* PdMg3Sc4 [P4/mmm, tetragonal]: DFT-r2SCAN volume 21.8 A^3/atom